{"compound": "Hf2BN", "space_group": "Cmcm", "method": "r²SCAN", "formation enthalpy [eV per atom]": -1.3}
{"compound": "AuPO4", "space_group": "I-4", "method": "HSE06", "formation enthalpy [eV per atom]": -1.3}
{"compound": "Cs2YAuBi2", "space_group": "Ibam", "method": "r²SCAN", "formation enthalpy [eV per atom]": -0.6}
{"compound": "Sn5SSe3Te", "space_group": "R3m", "method": "HSE06", "remark": "doubtful: it includes the strain energy of another functional's geometry", "formation enthalpy [eV per atom]": -0.4}
{"compound": "CaCoRuGe2", "space_group": "I-4m2", "method": "r²SCAN", "formation enthalpy [eV per atom]": -0.5}
{"compound": "Rb2NiI5", "space_group": "I4mm", "method": "r2SCAN+U+rVV10", "formation enthalpy [eV per atom]": -0.9}
{"compound": "AgAsSe", "space_group": "Pnma", "method": "r²SCAN", "formation enthalpy [eV per atom]": -0.1}
{"compound": "La7InNb24O72", "space_group": "Cm", "method": "r²SCAN", "formation enthalpy [eV per atom]": -3.0}
{"compound": "SrCaPt2Ga", "space_group": "Imm2", "method": "r2SCAN+SOC", "formation enthalpy [eV per atom]": -0.9}
{"compound": "Nb4C3Cl2", "space_group": "P-3m1", "method": "r2SCAN+rVV10", "formation enthalpy [eV per atom]": -1.0}
{"compound": "CoMn5S8", "space_group": "F-43m", "method": "r²SCAN", "formation enthalpy [eV per atom]": -0.9}
{"compound": "NbMnAl2", "space_group": "P4/mmm", "method": "r²SCAN", "formation enthalpy [eV per atom]": -0.4}
{"compound": "In2Al2PN3", "space_group": "P3m1", "method": "SCAN", "remark": "doubtful: it includes the strain energy of another functional's geometry", "formation enthalpy [eV per atom]": -0.5}
{"compound": "Hf2Mo2C3", "space_group": "I4/mmm", "method": "SevenNet-0 (machine-learned potential)", "formation enthalpy [eV per atom]": -0.5}
{"compound": "La2MoO6", "space_group": "I-42m", "method": "r²SCAN", "formation enthalpy [eV per atom]": -3.1}
{"compound": "MgZrTe2", "space_group": "P6_3/mmc", "method": "vdW-DF2", "formation enthalpy [eV per atom]": -0.7}